Simulation summary

As1 Ir1 Sb1 in P2$_{1}$/c / r2SCAN with spin–orbit coupling / valence spin splitting 0.00 meV / valence spin splitting coefficient α 0.00 eV Å / conduction spin splitting 0.00 meV / conduction spin splitting coefficient α 0.00 eV Å
Li$_{2}$Se$_{2}$ (lithium selenide) in P6$_{3}$/mmc / HSE / computed band gap 1.1 eV
amorphous cobalt-molybdenum-boron (64 at.% Co, 9 at.% Mo and 27 at.% B) / r²SCAN (remark: a learned potential made the glass) / density 8.38 g/cm³
YMn4Si2 in #65 / r²SCAN / largest spin moment within a sphere 3.45 μB
Ge1 In1 Te1 in R$\bar{3}$m / r2SCAN+rVV10 / lowest optical phonon at the zone centre (negative if imaginary) 32.96 cm⁻¹
SrPtWO$_{6}$ (strontium platinum tungsten oxide) in P312, neutral F$_{i}$, 27 atoms per supercell / r²SCAN / net spin moment of the cell 1 μB / largest spin moment on one atom 0.397 μB
Al2 Ca3 Ge2 O12 Sr1 in P$\bar{4}$m2 / r2SCAN+rVV10 / density 4.77 g/cm³ / energy above competing phases 100 meV/atom / cohesive energy 5.66 eV/atom / states at Fermi level 0.39 per eV per atom
In-Ga-Sn compound In$_{2}$GaSn in P4/mmm / r²SCAN / volume 25 Å³ per atom
Au1 Cu1 Mg3 Pd1 Y3 in P$\bar{6}$ / r²SCAN / unscreened plasma energy of free electrons 3.91 eV / least unscreened plasma energy over polarisations 3.31 eV / lowest plasmon 11.72 eV / plasmonic quality −ε1/ε2 at 633 nm 0.56 / sunlight absorbed by an opaque piece 34 % / daylight through a 10 nm film 29 %
Cl1 H1 Hf1 Te1 in R3m / r2SCAN with spin–orbit coupling / valence spin splitting 370 meV / conduction spin splitting 72 meV
MgAl2O4 spinel in Fd-3m / B3LYP / formation energy -3.3 eV per atom; vs expt.: formation enthalpy -548.76 kcal/mol (298 K)
melt-quenched amorphous Si$_{35.6}$Ca$_{4.4}$O$_{28.8}$N$_{31.2}$ / r2SCAN+rVV10 (remark: a learned potential made the glass) / harmonic heat capacity (100 K) 0.209 J/(g K) / harmonic heat capacity (150 K) 0.359 J/(g K) / harmonic heat capacity (200 K) 0.493 J/(g K) / harmonic heat capacity (250 K) 0.607 J/(g K) / harmonic heat capacity (300 K) 0.703 J/(g K) / harmonic heat capacity (400 K) 0.848 J/(g K)
ErRh2CuB in #123 / r²SCAN / bulk modulus 178 GPa
Bi2 Ge3 O9 in P6$_{3}$/m / DD-RSH-CAM with spin-orbit coupling / computed excess of the least direct gap over the band gap by DD-RSH-CAM 0.00 eV
Ag3 Br2 F6 U1 in C2/m / r2SCAN+U / effective density of valence states at 300 K 1.2e+20 per cm³ / distance to the next valence band of its spin 0.01 eV / distance to the valence top of the other spin 0.00 eV
V$_{2}$Pd$_{9}$Te (vanadium palladium telluride) in P4/mmm / r²SCAN / electrons per atom (filled shells, V 3d) 3.6 / band centre from the Fermi level (filled shells, V 3d) -1.92 eV / electrons per atom (filled shells, Pd 4d) 9.3 / band centre from the Fermi level (filled shells, Pd 4d) -2.93 eV / electrons per atom (filled shells, Te 5s) 1.8 / band centre from the Fermi level (filled shells, Te 5s) -12.30 eV
As3 Ba6 O1 in Cmc2$_{1}$, 300 K / r2SCAN+rVV10 / cubic forces at classical thermal displacements percent of harmonic 23 / four phonon percent of heat carrying phonons scattering 6 / tunnelling percent of conductivity 16
Sc5Co2 in C2/c / r²SCAN / magnetic moment 0.0 μB per atom
As1 H1 Zr1 in P$\bar{6}$m2 / r²SCAN / sunlight absorbed by an opaque piece 54 % / daylight through a 10 nm film 17 % / width of hyperbolic range 0.00 eV / mean interband ε2 from 800 to 2500 nm 6.6
anatase TiO$_{2}$ in I4$_{1}$/amd, F$_{O}$, under the most favorable growth conditions for the defect / r2SCAN with HSE06 band edges (remark: further charges may be stable) / formation energy with Fermi level in mid gap -1.65 eV
Ge1 Te2 Y3 in Immm / r2SCAN+rVV10 / band centre from the Fermi level (filled shells, Te 5s) -12.60 eV / electrons per atom (filled shells, Te 5p) 4.5 / band centre from the Fermi level (filled shells, Te 5p) -4.27 eV
Cs$_{2}$HoLuS$_{4}$ (cesium holmium lutetium sulfide) in P$\bar{3}$m1 / r2SCAN+rVV10 (remark: 4f levels left out) / energy above hull 1 meV/atom / density 5.50 g/cm³
NaLa2TaO6 in P21/c, +2% uniaxial strain along [100] / GGA-PBEsol / static dielectric constant 30
Ca4 O1 P2 in I4/mmm / r²SCAN / mean Bader charge (Ca) 1.44 e / mean Bader charge (P) -2.12 e / mean Bader charge (O) -1.52 e